DFT results

Fe2Ir5Ni2, (001) film, about 11 Å thick (on the ordered crystal's own axes), with Cu for the outermost Fe by PBEsol -> ⟨d_NN⟩ 2.554 angstrom, vertical distance between the top and bottom atoms 9.311 angstrom, substituent–host nearest-neighbor distance in the film 2.615 angstrom
Hg2S2Te3Zn3 in R3m, rhombohedral, uniaxial strain ∥ [1-100]: +3%, transverse dimensions constant by r²SCAN -> ⟨d_NN⟩ 2.545 angstrom, shortest bond length from Zn to its first coordination sphere 2.323 angstrom, longest Zn–neighbour distance in the first coordination sphere 2.666 angstrom
tetragonal SrC2 in I4/mmm, -4.5% biaxial strain in the (001) plane, other dimensions held by HSE06 -> ⟨d_NN⟩ 1.757 angstrom, shortest bond length from C to its first coordination sphere 1.249 angstrom, longest C–neighbour distance in the first coordination sphere 1.249 angstrom
Bi2Sb4SeTe8 in Cm, monoclinic, 2D slab, 1L by HSE06+D3 -> ⟨d_NN⟩ 2.968 angstrom, vertical distance between the top and bottom atoms 7.463 angstrom, lattice parameter a 4.256 angstrom, length of lattice vector b 22.15 angstrom
As4Co2LaMn2Y in C222, orthorhombic, at the lattice parameters of LaYMn2Co2P4 by PBEsol -> ⟨d_NN⟩ 2.389 angstrom, avg. NN distance at the As site (4 neighbors) 2.242 angstrom
Ba3Ge4(010) surface in Immm, orthorhombic, d_slab = 7.5 Å by r²SCAN -> ⟨d_NN⟩ 2.883 angstrom, geometric slab thickness excluding atomic radii 5.296 angstrom, closest atom–atom distance 2.418 angstrom
CoPd2 in Immm, (001) surface, 8.1 Å film by PBEsol -> ⟨d_NN⟩ 2.587 angstrom, geometric slab thickness excluding atomic radii 6.599 angstrom, closest atom–atom distance 2.574 angstrom
Co2Ni4Pd(11-20) surface in R-3m, rhombohedral, d_slab = 5.0 Å by r²SCAN -> ⟨d_NN⟩ 2.392 angstrom, geometric slab thickness excluding atomic radii 4.307 angstrom, closest atom–atom distance 2.350 angstrom
β-PbO2 in P42/mnm, +1.5% shear strain between [001] and [110] by r²SCAN -> ⟨d_NN⟩ 2.170 angstrom, shortest bond length from O to its first coordination sphere 2.170 angstrom, longest O–neighbour distance in the first coordination sphere 2.194 angstrom
BaCoO5Ru(110) surface in C2/c, monoclinic, d_slab = 10.4 Å by r²SCAN (remark: doubtful) -> ⟨d_NN⟩ 1.934 angstrom, geometric slab thickness excluding atomic radii 8.739 angstrom, closest atom–atom distance 1.774 angstrom
CoNiZnZr in F222, orthorhombic, (110) biaxial strain, ε_∥ = +3%, ε_⊥ = 0 by r²SCAN -> ⟨d_NN⟩ 2.670 angstrom, shortest bond length from Co to its first coordination sphere 2.670 angstrom, longest Co–neighbour distance in the first coordination sphere 2.670 angstrom
NiAu in P4/nmm, (110) surface, 8.0 Å film by r²SCAN -> ⟨d_NN⟩ 2.476 angstrom, geometric slab thickness excluding atomic radii 6.169 angstrom, closest atom–atom distance 2.332 angstrom
GaIn4N5 in I-4, tetragonal, (001) biaxial strain, ε_∥ = +2.4%, ε_⊥ = 0 by r²SCAN -> ⟨d_NN⟩ 2.090 angstrom, shortest bond length from N to its first coordination sphere 1.998 angstrom, longest N–neighbour distance in the first coordination sphere 2.203 angstrom
As3Ga4In3P4 in R3m, rhombohedral, (0001) biaxial strain, ε_∥ = -4.5%, ε_⊥ = 0 by HSE06 -> ⟨d_NN⟩ 2.393 angstrom, shortest bond length from Ga to its first coordination sphere 2.326 angstrom, longest Ga–neighbour distance in the first coordination sphere 2.421 angstrom
AlNb4Ti5 in P4/mmm, tetragonal, at the lattice parameters of Ti5W4Al by r²SCAN -> ⟨d_NN⟩ 2.736 angstrom, avg. NN distance at the Nb site (14 neighbors) 2.935 angstrom
IK2O6Y in Fm-3m, cubic, (001) biaxial strain, ε_∥ = +3%, ε_⊥ = 0 by HSE06 -> ⟨d_NN⟩ 2.136 angstrom, shortest bond length from Y to its first coordination sphere 2.226 angstrom, longest Y–neighbour distance in the first coordination sphere 2.336 angstrom